Task: estimate the mBEEF result for InB3N4 in P-4m2.
Answer: conventional cell volume (Z = 1) 61.98 Å³

Task: estimate the BEEF-vdW result for Ta$_3$Te$_2$Se$_4$ in No. 8.
Answer: volume of the unit cell (Z = 2) 458.6 Å³

Task: estimate the r2SCAN meta-GGA result for B$_5$N$_4$P in No. 119.
Answer: volume of the conventional unit cell (20 atoms) 138.2 Å³

Q: What does PET-OMat-S (machine-learned potential) give for uranium digermanide in No. 65?
A: The cell volume (12 atoms) is 243.6 Å³ and the volume per atom is 20.30 Å³.

Q: What does HSE06 hybrid DFT give for Mg$_3$ZnSe$_4$ in No. 121?
A: The conventional cell volume is 407.6 Å³ and the number of formula units Z is 2.

Task: estimate the GGA-PBE result for GdCu$_3$S$_3$ in No. 162.
Answer: unit cell volume (14 atoms) 251.4 Å³

Task: estimate the GFN1-xTB (tight binding) result for TiO2 in Pnma (remark: doubtful: it relaxed to a cell whose proportions differ from the given one's by over 8%).
Answer: unit cell volume (Z = 4) 178.1 Å³

Q: What does Hartree-Fock give for HoLa$_2$O$_4$Cl in No. 123?
A: The unit cell volume is 160.0 Å³ and the number of formula units Z is 1.

Task: estimate the OFR2 result for Ti2Mo in I4/mmm.
Answer: cell volume V (Z = 2) 97.02 Å³

Task: estimate the GGA-PBEsol result for NiGe3S2Te2 in R-3m.
Answer: volume of the unit cell (hexagonal axes, Z = 3) 474.4 Å³

Q: What does GGA-PBEsol give for Sc$_6$AgAuIn$_4$ in No. 139?
A: The volume of the conventional unit cell (24 atoms) is 500.1 Å³.

Task: estimate the GGA-PBE result for TlAg5S3 in P63/mcm.
Answer: cell volume (Z = 2) 427.9 Å³

Q: What does SCAN give for Ta$_3$Al$_5$ in No. 42?
A: The volume of the conventional unit cell (Z = 4) is 523.3 Å³.

Task: estimate the r2SCAN+rVV10 result for tetragonal spinel trimanganese tetraoxide.
Answer: cell volume (28 atoms) 307.7 Å³ and volume per atom 10.99 Å³

Task: estimate the MACE-MPA-0 (machine-learned potential) result for IrCoZn$_6$ in No. 25.
Answer: cell volume V 108.5 Å³, number of formula units Z 1 and volume per atom 13.56 Å³

Q: What does rev-vdW-DF2 give for bismuth(III) selenide in No. 186?
A: The cell volume V (Z = 2) is 292.9 Å³.